When YFeB2O6 (No. 155) is calculated with r2SCAN+U, the cell volume V (hexagonal axes, 60 atoms) is 623.4 Å³.
When HgTe (F-43m) is calculated with DFT (PBEsol), the cell volume V (8 atoms) is 276.9 Å³ and the volume per atom is 34.61 Å³.
We ran r2SCAN meta-GGA on AlGa3Cd4Ag4Te6Se6 (No. 3) and found that its cell volume V is 695.8 Å³ and its number of formula units Z is 1.
We ran CHGNet 0.3.0 (machine-learned potential) on SnAuSc (No. 186) and found that its cell volume V (6 atoms) is 131.5 Å³.
When Au2Mg2Eu (No. 139) is calculated with DFT (PBEsol), the cell volume V is 221.8 Å³ and the number of formula units Z is 2.
We ran r2SCAN meta-GGA on RuYCaSrO6 (No. 7) and found that its cell volume V (Z = 2) is 264.4 Å³.
We ran DFT (PBEsol) on Si and found that its cell volume V (8 atoms) is 162.3 Å³.
When Tc2ZrHf (No. 225) is calculated with r2SCAN meta-GGA, the cell volume V is 278.2 Å³, the number of formula units Z is 4 and the volume per atom is 17.39 Å³.